Simulation summary

* cubic cesium hexaiodotitanate, temperature: 300, carriers: electrons, doping: 19: AMSET in r²SCAN with spin-orbit coupling μe (AMSET, 300 K) 2 cm2/V·s, Seebeck coefficient calculated with AMSET at room temperature and an electron concentration of 10¹⁹ cm⁻³ -474 μV K⁻¹, AMSET-calculated power factor (PF) at room temperature, maximised over electron concentration 13.8 μW/(cm K²)
* defect chalcopyrite HgIn2Te4, temperature: 300, carriers: electrons, doping: 19: AMSET in r²SCAN with spin-orbit coupling μe (AMSET, 300 K) 484 cm2/V·s, Seebeck coefficient calculated with AMSET at room temperature and an electron concentration of 10¹⁹ cm⁻³ -84 μV K⁻¹; vs lab value: electron mobility = 200 cm²/(V s) (defect chalcopyrite, 298 K)
* RbCuPdSe5 (space group P21/m): AMSET (r²SCAN's bands fitted to HSE06's, with spin-orbit coupling) μe (AMSET, 300 K) 11 cm2/V·s, AMSET-calculated power factor (PF) at room temperature, maximised over electron concentration 9.9 μW/(cm K²), Seebeck coefficient calculated with AMSET at room temperature and an electron concentration of 10¹⁹ cm⁻³ -356 μV K⁻¹, σ (AMSET, ne = 10¹⁹ cm⁻³, T = 300 K) 30 S/cm, maximum figure of merit zT under electron doping at room temperature using an assumed lattice thermal conductivity 0.25, second-best-axis μn at room temperature computed with AMSET 11 cm2/V·s